PET-OMat-S (machine-learned potential) gives LiGaSi (space group F-43m) a unit-cell volume (12 atoms) of 203.0 Å³.
DFT-PBE predicts that tetragonal Hf2CN (space group P4/mmm, no. 123) has a unit-cell volume (Z = 1) of 48.38 Å³ and a volume per atom of 12.10 Å³.